MgPt$_4$Al$_3$ in Pmma / r2SCAN / 5d-projected local density of states at the Fermi level per eV per platinum atom: 0.19 / 3p-projected local density of states at the Fermi level per eV per aluminum atom: 0.24
Sc2ZnGa2 in P4/mbm / r2SCAN / 3d-projected local density of states at the Fermi level per eV per scandium atom: 0.68 / 3d-projected local density of states at the Fermi level per eV per zinc atom: 0.015 / 4s-projected local density of states at the Fermi level per eV per gallium atom: 0.025 / 4p-projected local density of states at the Fermi level per eV per gallium atom: 0.26
La$_4$ZrP$_5$ in I4 / r2SCAN+rVV10 / 5d-projected local density of states at the Fermi level per eV per lanthanum atom: 0.30 / 4f-projected local density of states at the Fermi level per eV per lanthanum atom: 0.044 / 4d-projected local density of states at the Fermi level per eV per zirconium atom: 0.40 / 3p-projected local density of states at the Fermi level per eV per phosphorus atom: 0.081
Sc$_2$RhAl in Fm$\bar{3}$m / r2SCAN / 3d-projected local density of states at the Fermi level per eV per scandium atom: 0.49 / 4d-projected local density of states at the Fermi level per eV per rhodium atom: 0.44 / 3p-projected local density of states at the Fermi level per eV per aluminum atom: 0.32
La$_2$Ni$_4$InSn$_3$ in P$\bar{4}$m2 / r2SCAN / 5d-projected local density of states at the Fermi level per eV per lanthanum atom: 0.84 / 4f-projected local density of states at the Fermi level per eV per lanthanum atom: 0.085 / 3d-projected local density of states at the Fermi level per eV per nickel atom: 0.69 / 5s-projected local density of states at the Fermi level per eV per indium atom: 0.040 / 5p-projected local density of states at the Fermi level per eV per indium atom: 0.47 / 5s-projected local density of states at the Fermi level per eV per tin atom: 0.033
Pd$_8$P in I4/mmm / r2SCAN / 4d-projected local density of states at the Fermi level per eV per palladium atom: 1.20 / 3p-projected local density of states at the Fermi level per eV per phosphorus atom: 0.30
Mg5Ge2Bi2 in Cmce / r2SCAN / 4s-projected local density of states at the Fermi level per eV per germanium atom: 0.012 / 4p-projected local density of states at the Fermi level per eV per germanium atom: 0.34 / 6s-projected local density of states at the Fermi level per eV per bismuth atom: 0.015 / 6p-projected local density of states at the Fermi level per eV per bismuth atom: 0.57
Au$_3$Sb$_2$ in R$\bar{3}$m / r2SCAN / 5d-projected local density of states at the Fermi level per eV per gold atom: 0.12 / 5s-projected local density of states at the Fermi level per eV per antimony atom: 0.033 / 5p-projected local density of states at the Fermi level per eV per antimony atom: 0.66
YRh$_2$Bi$_2$ in Pmmn / r2SCAN / 4d-projected local density of states at the Fermi level per eV per yttrium atom: 0.29 / 4d-projected local density of states at the Fermi level per eV per rhodium atom: 0.66 / 6s-projected local density of states at the Fermi level per eV per bismuth atom: 0.048 / 6p-projected local density of states at the Fermi level per eV per bismuth atom: 0.38
Mg14AgGa in Amm2 / r2SCAN / 4d-projected local density of states at the Fermi level per eV per silver atom: 0.036 / 4s-projected local density of states at the Fermi level per eV per gallium atom: 0.078 / 4p-projected local density of states at the Fermi level per eV per gallium atom: 0.47
K$_3$PaPu$_2$S$_6$ in C2/m / r2SCAN+rVV10 / 6d-projected local density of states at the Fermi level per eV per protactinium atom: 0.30 / 5f-projected local density of states at the Fermi level per eV per protactinium atom: 0.73 / 6d-projected local density of states at the Fermi level per eV per plutonium atom: 0.18 / 5f-projected local density of states at the Fermi level per eV per plutonium atom: 2.83 / 3p-projected local density of states at the Fermi level per eV per sulfur atom: 0.024
TlAg$_2$PtBr$_8$ in P$\bar{1}$ / r2SCAN+rVV10 / 6s-projected local density of states at the Fermi level per eV per thallium atom: 0.72 / 6p-projected local density of states at the Fermi level per eV per thallium atom: 0.018 / 4d-projected local density of states at the Fermi level per eV per silver atom: 0.12 / 5d-projected local density of states at the Fermi level per eV per platinum atom: 0.11 / 4p-projected local density of states at the Fermi level per eV per bromine atom: 0.21
Li$_2$MgPd$_2$ZnGa$_2$ in P$\bar{4}$m2 / r2SCAN / 4d-projected local density of states at the Fermi level per eV per palladium atom: 0.19 / 3d-projected local density of states at the Fermi level per eV per zinc atom: 0.010 / 4s-projected local density of states at the Fermi level per eV per gallium atom: 0.062 / 4p-projected local density of states at the Fermi level per eV per gallium atom: 0.61
Zr$_2$Au$_6$Zn in C2/m / r2SCAN / 4d-projected local density of states at the Fermi level per eV per zirconium atom: 0.82 / 5d-projected local density of states at the Fermi level per eV per gold atom: 0.058 / 3d-projected local density of states at the Fermi level per eV per zinc atom: 0.006
BaSrAs$_6$ in Cm / r2SCAN+rVV10 / 5d-projected local density of states at the Fermi level per eV per barium atom: 0.033 / 4d-projected local density of states at the Fermi level per eV per strontium atom: 0.031 / 4s-projected local density of states at the Fermi level per eV per arsenic atom: 0.006 / 4p-projected local density of states at the Fermi level per eV per arsenic atom: 0.061
Hf$_3$Mn$_2$In in P4/mmm / r2SCAN / 5d-projected local density of states at the Fermi level per eV per hafnium atom: 0.28 / 3d-projected local density of states at the Fermi level per eV per manganese atom: 0.34 / 5s-projected local density of states at the Fermi level per eV per indium atom: 0.008 / 5p-projected local density of states at the Fermi level per eV per indium atom: 0.21
Sc$_2$Ga$_3$Si$_2$ in C2/m / r2SCAN / 3d-projected local density of states at the Fermi level per eV per scandium atom: 0.49 / 4s-projected local density of states at the Fermi level per eV per gallium atom: 0.043 / 4p-projected local density of states at the Fermi level per eV per gallium atom: 0.14 / 3p-projected local density of states at the Fermi level per eV per silicon atom: 0.14
MoNi6Al in P4/mmm / r2SCAN / 4d-projected local density of states at the Fermi level per eV per molybdenum atom: 2.01 / 3d-projected local density of states at the Fermi level per eV per nickel atom: 0.62 / 3p-projected local density of states at the Fermi level per eV per aluminum atom: 0.41
Zr2WPt in P4/mmm / r2SCAN / 4d-projected local density of states at the Fermi level per eV per zirconium atom: 0.46 / 5d-projected local density of states at the Fermi level per eV per tungsten atom: 0.96 / 5d-projected local density of states at the Fermi level per eV per platinum atom: 0.18
ZrTi$_4$Ru in C2/m / r2SCAN / 4d-projected local density of states at the Fermi level per eV per zirconium atom: 0.62 / 3d-projected local density of states at the Fermi level per eV per titanium atom: 0.94 / 4d-projected local density of states at the Fermi level per eV per ruthenium atom: 0.16
HfIrZn in Cmcm / r2SCAN / 5d-projected local density of states at the Fermi level per eV per hafnium atom: 0.42 / 5d-projected local density of states at the Fermi level per eV per iridium atom: 0.18 / 3d-projected local density of states at the Fermi level per eV per zinc atom: 0.010
SrAl$_2$Sn$_2$ in I4/mmm / r2SCAN / 4d-projected local density of states at the Fermi level per eV per strontium atom: 0.13 / 3p-projected local density of states at the Fermi level per eV per aluminum atom: 0.077 / 5s-projected local density of states at the Fermi level per eV per tin atom: 0.027 / 5p-projected local density of states at the Fermi level per eV per tin atom: 0.23
Ba$_2$Cd in I4/mmm / r2SCAN+rVV10 / 5d-projected local density of states at the Fermi level per eV per barium atom: 1.09 / 4d-projected local density of states at the Fermi level per eV per cadmium atom: 0.011
LaY$_2$PdPt$_2$Sn$_3$ in Amm2 / r2SCAN / 5p-projected local density of states at the Fermi level per eV per tin atom: 0.20
Ta3W2Mo in P4/mmm / r2SCAN / 5d-projected local density of states at the Fermi level per eV per tantalum atom: 0.47 / 5d-projected local density of states at the Fermi level per eV per tungsten atom: 0.76 / 4d-projected local density of states at the Fermi level per eV per molybdenum atom: 0.70
V$_6$Mo$_5$Al in Immm / r2SCAN / 3d-projected local density of states at the Fermi level per eV per vanadium atom: 0.78 / 4d-projected local density of states at the Fermi level per eV per molybdenum atom: 0.39 / 3p-projected local density of states at the Fermi level per eV per aluminum atom: 0.24
MgPd$_2$Al in P4/mmm / r2SCAN / 4d-projected local density of states at the Fermi level per eV per palladium atom: 0.22 / 3p-projected local density of states at the Fermi level per eV per aluminum atom: 0.37
V$_3$Ir$_4$Zn in P4/mmm / r2SCAN / 3d-projected local density of states at the Fermi level per eV per vanadium atom: 0.94 / 5d-projected local density of states at the Fermi level per eV per iridium atom: 0.39 / 3d-projected local density of states at the Fermi level per eV per zinc atom: 0.013
Ti$_3$TaZn$_2$ in Pmmm / r2SCAN / 3d-projected local density of states at the Fermi level per eV per titanium atom: 0.97 / 5d-projected local density of states at the Fermi level per eV per tantalum atom: 0.65 / 3d-projected local density of states at the Fermi level per eV per zinc atom: 0.014
CaPd$_5$Si$_3$ in Pnma / r2SCAN / 3d-projected local density of states at the Fermi level per eV per calcium atom: 0.39 / 4d-projected local density of states at the Fermi level per eV per palladium atom: 0.22 / 3p-projected local density of states at the Fermi level per eV per silicon atom: 0.42
Ti$_2$Ni$_2$Zn in P4/mbm / r2SCAN / 3d-projected local density of states at the Fermi level per eV per titanium atom: 0.94 / 3d-projected local density of states at the Fermi level per eV per nickel atom: 0.27 / 3d-projected local density of states at the Fermi level per eV per zinc atom: 0.017
Mg2Au5Zn in Pbam / r2SCAN / 5d-projected local density of states at the Fermi level per eV per gold atom: 0.063 / 3d-projected local density of states at the Fermi level per eV per zinc atom: 0.006